Q: What does r2SCAN+D3(BJ) give for C₁₆H₁₁BrO in P2₁/c (remark: doubtful: the cell isn't fully relaxed)?
A: The conventional cell volume (116 atoms) is 1191 Å³.

Task: estimate the PBE result for PbZrO₃ in Amm2.
Answer: conventional cell volume (10 atoms) 150.1 Å³

Q: What does r2SCAN give for TcFeOsGe in F4̄3m?
A: The conventional cell volume is 214.7 Å³, the number of atoms in the cell is 16 and the volume per atom is 13.42 Å³.

Q: What does r2SCAN give for BaPbTiNbO₆ in F4̄3m?
A: The conventional cell volume is 521.2 Å³ and the number of formula units Z is 4.